formula  space group  case  functional  result
BiGdNa  I4/mmm, #139  -  r2SCAN, with independent particles  imaginary part of the film's refractive index at 193 nm 1.75; index of refraction of the film at 193 nm 0.97
Zn(V$_{0.375}$Al$_{0.625}$)$_2$O$_4$  I4$_1$/amd, #141  random solid solution  r2SCAN+U  heat of formation -2.7 eV/atom